Calculated properties

Calculations on ordered Cd₀.₂₅Zn₀.₇₅O (P3m1) with GGA-PBEsol yield a formation energy from the elements of -1.3 eV/atom.